crystal  space group  theory  spectral width of the hyperbolic region [eV]  C*  CIELAB L*  a*  CIELAB b*  minimum plasma energy over polarizations [eV]
α-ThSi2-type LaSi₂  I4₁/amd  r²SCAN  0.00  6  77  1  6  4.76
Ga₁₀ON₈  P3m1  r²SCAN  0.22  11  52  4  10  0.85
In3Se  R-3m  r2SCAN+rVV10  0.00  2  85  -1  -1  5.77
FePd₈  I4/mmm  r²SCAN  0.00  3  87  0.00  3  5.86